First-principles data

crystal; space group; system; functional; remark; result
open-framework Si (Si24); Cmcm; -; r2SCAN with spin–orbit coupling; The undoped crystal's own electrons and holes change the coefficient by 10 μV/K or more up to 10¹⁹ per cm³ at 900 K, and the second set's often at heavier doping and lower temperature too. Those values hang on the gap, and on giving electrons and holes the same relaxation time. r2SCAN usually makes a gap too narrow. HSE06 gives these bands a gap of 1.03 eV; "undoped Seebeck coefficient (600 K) -41 μV/K; undoped Seebeck coefficient (900 K) -52 μV/K"
monoclinic In3S2; C2/m, #12; temperature: 900, bands: hse06, carriers: holes, doping: 19; strained cells' levels (r2SCAN, without spin-orbit coupling); -; holes' deformation potential 3.1 eV
orthorhombic Al4ZnCa3O10; Pca2_1, #29; -; r²SCAN; -; "electron Frohlich coupling 2.44; electron polaron binding 153 meV; electron polaron mass 0.74 m_e; hole Frohlich coupling 12.4; mean longitudinal polar phonon 61 meV"
tetragonal ZnMgGeO4; P4_122, #91; -; r²SCAN; -; mean longitudinal polar phonon 80 meV
monoclinic Bi2CuO7S; C2/c, #15; -; r²SCAN; -; sizes of spin moments (with spin-orbit coupling, Cu) 0.65 μB
Ru2As3P; Pm; -; r²SCAN; -; "bulk over shear modulus 1.36; longitudinal sound speed 6.59 km/s; transverse sound speed 4.02 km/s; mean sound speed 4.44 km/s; Debye temperature 521 K; minimum lattice thermal conductivity 1.3 W/(m K)"
monoclinic WO3; P2_1/c, #14; CB electrons; r2SCAN with spin–orbit coupling; -; "Seebeck coefficient at 900 K (doping 1e+18 per cm³) -697 μV/K; Seebeck coefficient at 900 K (doping 1e+19 per cm³) -499 μV/K; Seebeck coefficient at 900 K (doping 1e+20 per cm³) -302 μV/K; Seebeck coefficient at 900 K (doping 1e+21 per cm³) -126 μV/K"
Ti2FeNiSb2; R3m; -; r²SCAN; -; "elastic constant (C11) 249 GPa; elastic constant (C12) 94.4 GPa; elastic constant (C13) 95.1 GPa; elastic constant (C33) 253 GPa; elastic constant (C44) 85.0 GPa; elastic constant (C14) 9.5 GPa"
cubic BiNaCs2Cl6; Fm-3m, #225; CB electrons; r2SCAN with spin–orbit coupling; -; "highest power factor over relaxation time (300 K) 6.8 ×10¹⁰ W/(m K² s); highest power factor over relaxation time (600 K) 12 ×10¹⁰ W/(m K² s); highest power factor over relaxation time (900 K) 11 ×10¹⁰ W/(m K² s)"
orthorhombic GaZn; Cmcm, #63; -; r²SCAN; -; "states at the Fermi level per eV per atom of its element (Zn 3d) 0.009; states at the Fermi level per eV per atom of its element (Ga 4s) 0.093; states at the Fermi level per eV per atom of its element (Ga 4p) 0.25"
hexagonal Sc4CsSbS4; P-6m2, #187; spin-orbit: if heavy; Ziman's formula (on r2SCAN's electron-phonon coupling, with PBEsol's spin-orbit correction); -; rise of the phonon-limited resistivity with temperature at 300 K in r2SCAN, with any correction for spin-orbit coupling 0.376 % per K
glassy GeTeSe (atomic ratio Ge:Te:Se = 50:30:20); -; -; r2SCAN+rVV10; "a learned potential made the glass; this method failed its lab check; its conductivities tend to be low"; "Allen-Feldman thermal conductivity (100 K) 0.170 W/(m K); Allen-Feldman thermal conductivity (150 K) 0.180 W/(m K); Allen-Feldman thermal conductivity (200 K) 0.184 W/(m K); Allen-Feldman thermal conductivity (250 K) 0.186 W/(m K); Allen-Feldman thermal conductivity (400 K) 0.188 W/(m K); Allen-Feldman thermal conductivity (500 K) 0.189 W/(m K)"
monoclinic C2HCl5; P2_1/c, #14; -; r2SCAN+rVV10; -; formation energy -0.32 eV per atom
ErMg(100)/TiN(100) junction; -; -; r2SCAN+rVV10; -; "work of separation 1.96 J/m²; shortest distance across 2.30 Å; contact potential 0.278 eV"
La9Ru2Ir4; P-3c1; 193Ir Mössbauer spectrum; r²SCAN; -; mean isomer shift against Ir metal 3.18 mm/s
tetragonal Mg8Sc; I4/mmm, #139; -; r²SCAN; -; resistivity times mean free path along worst axis 17.1 ×10⁻¹⁶ Ω m²
orthorhombic RbSrB3H12; Pna2_1, #33; -; r²SCAN; -; "hole mass (along b) 3.8 m_e; hole mass (along a) 4.2 m_e; hole mass (along c) 14 m_e"
cubic Mg23Y6; Fm-3m, #225; -; BEEF-vdW; -; formation energy -0.06 eV per atom
α-quartz SiO2; P3_221, #154; lithium interstitial (Li_i), in the growth that favours it most; r2SCAN with HSE06 band edges; further charges may be stable; formation energy with Fermi level in mid gap -0.39 eV
tetragonal RhTa5; P4/mmm, #123; -; HSE; -; calculated band gap 0.00 eV
tetragonal ZnAgY4; P4/mmm, #123; -; GGA-PBEsol; -; formation energy -0.21 eV per atom
monoclinic ZnBa2Si2O7; C2/c, #15; p-type transport; HSE06 with spin–orbit coupling; -; "highest power factor over relaxation time (300 K) 10 ×10¹⁰ W/(m K² s); highest power factor over relaxation time (600 K) 16 ×10¹⁰ W/(m K² s); highest power factor over relaxation time (900 K) 16 ×10¹⁰ W/(m K² s)"
tetragonal Rh5NbSc2B2; P4/mbm, #127; -; r²SCAN; -; "nearest neighbours (Rh–B) 2.24 Å; nearest neighbours (Nb–Rh) 2.66 Å; nearest neighbours (Sc–B) 2.69 Å"
orthorhombic AlPt2; Pnma, #62; neutral aluminum vacancy (VAl), Al-rich; r²SCAN; -; "unrelaxed formation energy 3.36 eV; change of net moment 0.0 μB"
orthorhombic NiNbP; Pnma, #62; gallium dissolved at low concentration; r²SCAN; "it replaces P; with a chemical potential of -1.51 eV for the replaced atom"; heat of solution from its element -0.30 eV
Ga0.8125Al0.1875As/Al0.0625Ga0.9375As0.8125Sb0.1875, pseudomorphic on GaAs(001); -; -; HSE06 with spin–orbit coupling; -; "electron barrier from the first layer into the second -0.0693 eV; hole barrier from the first layer into the second -0.361 eV; calculated first layer's gap 1.53 eV; calculated second layer's gap 1.10 eV"
hexagonal TlPdSm; P-62m, #189; -; r²SCAN; -; "root mean square Fermi speed 0.41 ×10⁶ m/s; coupling weighted logarithmic mean phonon energy 8.7 meV; coupling weighted root mean square phonon energy 10 meV; lambda times mean square phonon energy 52 meV²; phonon energy below which half of lambda lies 9.1 meV; highest phonon energy 19 meV"
monoclinic CeAgCsBr5; C2/c, #15; -; r2SCAN+U; -; "energy above hull 44 meV/atom; density 4.01 g/cm³"
fluorite-type In2Pt; -; +1.2% biaxial strain in the (111) plane; r²SCAN; -; lowest optical phonon at the zone centre (negative if imaginary) 130.5 cm⁻¹
Sr2NBr(10-14)/hexagonal Si3N4(10-10) interface; -; -; r2SCAN+rVV10 with HSE06 band edges; -; "valence offset (film less substrate) 1.97 eV; conduction offset (film less substrate) -0.941 eV"
orthorhombic VMo3WC5; Amm2, #38; +2% uniaxial strain along [001]; CHGNet 0.3.0 (machine-learned potential); -; "energy relative to the unstrained cell 3.326 meV/atom; uniaxial stress, positive in tension 5.156 GPa"
4H-SiC(0001)/Tl interface; -; -; r2SCAN with HSE06 band edges; this method failed its lab check; "electron barrier 1.07 eV; hole barrier 2.06 eV"